Simulation summary

r2SCAN run on Pb2O3 (dilead trioxide) (space group P21/c) finished: ε∞ = 6.52, ionic dielectric constant ε_ion = 19.5, refractive index n = 2.55, birefringence δ = 0.065, below-bandgap Fresnel reflectance = 0.191, αe = 12.1 Å³ per formula unit